DFT results

According to r²SCAN with spin–orbit coupling, electron transport in HgP$_2$ [Pna2$_1$] has a highest power factor over relaxation time (300 K) of 15 ×10¹⁰ W/(m K² s), a highest power factor over relaxation time (600 K) of 38 ×10¹⁰ W/(m K² s) and a highest power factor over relaxation time (900 K) of 62 ×10¹⁰ W/(m K² s).

According to r²SCAN with spin–orbit coupling, Al$_2$As$_3$K$_3$ [P2$_1$/m] has a valence spin splitting of 0.00 meV, a valence spin splitting coefficient α of 0.00 eV Å, a conduction spin splitting of 0.00 meV and a conduction spin splitting coefficient α of 0.00 eV Å.

At the r2SCAN level, Au$_9$LaPd$_3$ [C2/m] shows a formation energy of -0.33 eV per atom.

At the r2SCAN level, AsCaPPd$_2$ [I4mm] shows a states at the Fermi level of 0.37 per eV per atom.

According to r²SCAN+DMFT at 600 K with a fixed double counting, Ba2Mn3CuGe4 [P4/nmm] (double counting: fixed, kelvin: 600) has a magnetic ions' share of the states at the poorer edge of the gap by DMFT, taken as 0 if there is no gap or a wide band sets it of 0.00 %.

At the LDA (VWN) level, La3CSn [Pm-3m] shows a density of states within about 0.2 eV of the Fermi level of 0.542 states/eV per atom.

At the r2SCAN level, VCr2Mn [Immm] shows a states at the Fermi level of 0.17 per eV per atom.

At the r²SCAN+rVV10 level, ScBr3 [R-3] shows an energy above hull of 0.0 meV/atom, a cohesive energy of 4.12 eV/atom and a density of 3.95 g/cm³. As measured, ScBr3 (R-3) has a cohesive energy of 3.68 eV per atom (heats of formation) and a density of 3.91 g/cm³ (293 K).